Crystal & Space group & Case & Method & Highest power factor over relaxation time (300 K) [×10¹⁰ W/(m K² s)] & Highest power factor over relaxation time (600 K) [×10¹⁰ W/(m K² s)] & Highest power factor over relaxation time (900 K) [×10¹⁰ W/(m K² s)] \\
\hline
HfGe$_{2}$F$_{8}$ & C2/m & hole carriers & HSE06 with spin–orbit coupling & 20 & 29 & 29 \\
CaLu$_{2}$O$_{4}$ & Pnma & electrons as charge carriers & r2SCAN with spin–orbit coupling & 4.1 & 12 & 19 \\